Task: estimate the hybrid DFT (HSE06) result for TiRu2CN2 [P-3m1].
Answer: C44 24.20 GPa, polycrystalline Poisson's ratio ν (Hill average) 0.373, longitudinal sound velocity v_l (polycrystalline) 6.714 km/s, transverse elastic wave velocity in the polycrystal 3.022 km/s and Debye temperature from elastic constants 471.5 K

Task: estimate the DFT (r2SCAN) result for orthorhombic Mo₉Se₁₁ [Cmcm, No. 63].
Answer: ΔE_f -0.56 eV atom⁻¹

Q: What does DFT (r2SCAN) give for GdNiC2 [Amm2]?
A: The net magnetization is 0.00 μ_B/atom.

Q: What does r²SCAN+U give for monoclinic Ca₂MnTa₂O₈ [C2/c, No. 15] (calculated at 300 K)?
A: The cubic anharmonic force as a percentage of the harmonic force at classical thermal displacements is 15, the percent 4-phonon contribution to τ⁻¹ of heat-carrying phonons is 10 and the percent of lattice heat conduction due to interband phonon tunneling is 31.

Task: estimate the DFT (r2SCAN) result for beta-SDU.
Answer: elastic constant C44 46.1 GPa, elastic constant C55 42.7 GPa, elastic constant C66 29.9 GPa, elastic constant C15 -13.8 GPa, elastic constant C25 -23.1 GPa and elastic constant C35 -39.6 GPa

Task: estimate the r²SCAN+rVV10 with HSE06 band edges result for I4/mcm KN3(112) on Pca21 CoAsS(010).
Answer: valence-band edge of KN₃ above that of CoAsS -0.53 eV and conduction-band edge of KN₃ above that of CoAsS 3.21 eV

Task: estimate the r²SCAN+rVV10 with HSE06 band edges result for an interstitial H atom (Hᵢ) in rhombohedral KTbS₂ [R-3m, No. 166] (in the growth environment that most promotes this defect).
Answer: formation energy ΔE_f with the Fermi level at the center of the bandgap 1.68 eV

Task: estimate the DFT (r2SCAN) result for orthorhombic YPaOs [Pnma, No. 62].
Answer: theoretical density 11.97 g cm⁻³, energy relative to competing phases 21 meV/atom, cohesive energy E_c 6.54 eV atom⁻¹ and density of states at the Fermi energy 0.72 per eV per atom